| formula | symmetry | method | γ [mJ/(mol K²)] |
|---|---|---|---|
| rhombohedral LiSn2Sb2 | R-3m | PBEsol with the coupling to phonons | 7.90 |
| tetragonal La2N | I4_1/amd | PBEsol with the coupling to phonons | 10.37 |
| cubic Ti2MoZn | Fm-3m | PBEsol with the coupling to phonons | 22.27 |
| rhombohedral Ra3BaPt2 | R3m | PBEsol with the coupling to phonons | 6.16 |